| formula | symmetry | system | method | result |
|---|---|---|---|---|
| Ce₂GaNbN₅ | No. 36 | - | r2SCAN meta-GGA | energy above hull (E_hull) 71 meV per atom; atomization energy per atom 5.84 eV per atom; electronic DOS g(E_F) 0.34 per eV per atom; bare linear specific-heat coefficient γ_b 7.29 mJ/(mol K²); mass per unit volume 7.50 g/cm^3 |
| La₂Rh₂In | No. 71 | - | r2SCAN meta-GGA | energy above hull (E_hull) 49 meV per atom; atomization energy per atom 5.00 eV per atom; electronic DOS g(E_F) 0.69 per eV per atom; bare linear specific-heat coefficient γ_b 8.15 mJ/(mol K²); mass per unit volume 8.45 g/cm^3 |
| La₂ZrSe₅ | No. 62 | - | r²SCAN+rVV10 | lattice vibrational entropy at 50 K 36.8 J/(mol K); lattice vibrational entropy at 100 K 113.6 J/(mol K); lattice vibrational entropy at 200 K 229.6 J/(mol K); lattice vibrational entropy at 298 K 304.8 J/(mol K); lattice vibrational entropy at 600 K 440.8 J/(mol K); lattice vibrational entropy at 1000 K 542.4 J/(mol K) |
| Ti₃IrAl₂C | No. 227 | - | r2SCAN meta-GGA | energy above hull (E_hull) 0.0 meV per atom; atomization energy per atom 6.05 eV per atom; electronic DOS g(E_F) 0.57 per eV per atom; bare linear specific-heat coefficient γ_b 9.45 mJ/(mol K²); mass per unit volume 6.90 g/cm^3; spin-orbit-corrected formation energy per atom -0.911 eV per atom |
| DyNiSb₂ | No. 129 | (100) surface plane, thickness t = 4.3 Å | PBEsol+DMFT | linear specific heat coefficient γ 6.528 mJ/(mol K²) |
| antiperovskite Gd₃AlC | - | - | r2SCAN meta-GGA | lattice vibrational entropy at 50 K 29.0 J/(mol K); lattice vibrational entropy at 100 K 74.0 J/(mol K); lattice vibrational entropy at 200 K 140.0 J/(mol K); lattice vibrational entropy at 298 K 184.5 J/(mol K); lattice vibrational entropy at 600 K 268.0 J/(mol K); lattice vibrational entropy at 1000 K 331.0 J/(mol K) |
| TiCoNi₂Sb₄ | No. 156 | - | PET-MAD, harmonic, on a structure that the potential relaxed and DFT didn't | upper-to-lower edge frequency ratio of the lowest phonon band gap (machine-learning potential, 1 if no gap) 1; ZPE (MLIP) 30.3 meV per atom; vibrational contribution to the entropy at T = 298 K (ML potential) 276.0 J/(mol K) |
| YbIr₆Si₄ | No. 187 | - | r2SCAN meta-GGA | energy above hull (E_hull) 0.0 meV per atom; atomization energy per atom 6.63 eV per atom; electronic DOS g(E_F) 0.67 per eV per atom; bare linear specific-heat coefficient γ_b 17.5 mJ/(mol K²); mass per unit volume 14.86 g/cm^3; spin-orbit-corrected formation energy per atom -0.844 eV per atom |